First-principles data

[PBEsol] ZnH4O2BrCl (Cm): volume of the conventional unit cell (18 atoms) = 234.1 Å³, volume per atom = 13.00 Å³
[PBE] sodium triborate (P2_1/c): unit-cell volume (108 atoms) = 1255 Å³
[PBEsol] Zr4AlSn (I422): conventional cell volume (Z = 2) = 255.4 Å³
[r2SCAN+rVV10] Pd2AuTe6 (P-31m): unit cell volume = 223.9 Å³, number of formula units Z = 1
[r2SCAN] Ca3Au (Pm-3m): volume of the conventional unit cell = 118.7 Å³, number of formula units Z = 1
[PBE] In4PN3 (P-43m): conventional cell volume = 147.1 Å³, number of atoms in the cell = 8, volume per atom = 18.39 Å³
[PET-OMat-S+D3(BJ) (machine-learned potential)] W2MoS5Se (Cm): unit-cell volume = 322.5 Å³, number of atoms in the cell = 18, volume per atom = 17.92 Å³
[r2SCAN] MoSi2-type OsAl2: unit cell volume = 82.86 Å³, number of formula units Z = 2, volume per atom = 13.81 Å³
[r2SCAN] YAuAl (Pnma): cell volume = 248.9 Å³, number of atoms in the cell = 12
[r2SCAN+rVV10] CoTh6Cl15 (Im-3m): volume of the conventional unit cell (Z = 2) = 1370 Å³, volume per atom = 31.14 Å³
[PBEsol] RbKTiCl6 (F-43m): volume of the conventional unit cell (Z = 4) = 942.0 Å³, volume per atom = 26.17 Å³
[WC] caesium silver antimony iodide (P4/mmm): cell volume V (Z = 1) = 418.8 Å³, volume per atom = 41.88 Å³
[SevenNet-l3i5 (machine-learned potential)] K2NiF4-type distrontium titanate: unit-cell volume = 195.6 Å³, number of formula units Z = 2
[PBEsol] Pd8Ag (I4/mmm): unit cell volume = 265.8 Å³, number of formula units Z = 2
[MACE-MPA-0 (machine-learned potential)] La3InO (P4/mmm): volume of the unit cell (5 atoms) = 129.2 Å³, volume per atom = 25.85 Å³
[r2SCAN+rVV10] CsHgScSe3 (Cmcm): volume of the conventional unit cell = 697.4 Å³, number of formula units Z = 4